Simulation summary

## Sr3MnN3 (space group Cmcm)
DFT (r2SCAN) results
elastic constant (C44): 41.3 GPa
elastic constant (C55): 30.9 GPa
elastic constant (C66): 31.5 GPa